* SrLaAl [P6_3/mmc, #194]: r2SCAN volume of the conventional unit cell 201.2 Å³, number of atoms in the cell 6, volume per atom 33.54 Å³
* epsilon-dititanium nitride [P4_2/mnm, #136]: HSE06 volume of the unit cell 72.39 Å³, number of atoms in the cell 6